Q: What does r2SCAN give for KZn2(BO3)Cl2 (space group R32) (remark: without LO-TO splitting)?
A: The highest optical phonon frequency at Γ is 1269 cm^-1.

Q: What does SevenNet-0 (machine-learned potential) give for tetragonal CoPt₂Cu (space group No. 123) (remark: without LO-TO splitting)?
A: The highest optical phonon frequency at Γ is 191 cm^-1.

Task: estimate the HISS result for tetragonal SrAgO₂ (space group No. 123) (uniaxial [001] strain of +1.6%, laterally clamped) (remark: without LO-TO splitting).
Answer: highest optical phonon frequency at Γ 575 cm^-1

Task: estimate the PBEsol result for trigonal Fe₆O (space group No. 162) (remark: without LO-TO splitting).
Answer: highest optical phonon frequency at Γ 462 cm^-1

Task: estimate the PBEsol result for cubic CoPd₇ (space group No. 225) (remark: without LO-TO splitting).
Answer: highest optical phonon frequency at Γ 249 cm^-1

Q: What does r2SCAN+U give for CaMnF5 (space group C2/c) (remark: without LO-TO splitting)?
A: The highest optical phonon frequency at Γ is 632 cm^-1.

Q: What does PET-OMat-S (machine-learned potential) give for hexagonal FeCo₅Ge₃ (space group No. 193) (remark: without LO-TO splitting)?
A: The highest optical phonon frequency at Γ is 314 cm^-1.

Q: What does PET-MAD-S 1.6 (machine-learned potential) give for rhombohedral RbBa₂TlI₆ (space group No. 146) (remark: without LO-TO splitting)?
A: The highest optical phonon frequency at Γ is 101 cm^-1.